Computed values

r²SCAN run on HfTa (Pm-3m), -2.25% biaxial strain in the (001) plane finished: calculated band gap = 0.00 eV
HSE run on molybdenum dibromide dioxide (Cc) finished: calculated band gap = 2.13 eV
r2SCAN+U run on Li6FeV(CO3)2(PO4)2 (Pm) finished: calculated band gap = 2.28 eV
GGA-PBEsol run on Ti3RuZn2 (P4/mmm) finished: calculated band gap = 0.00 eV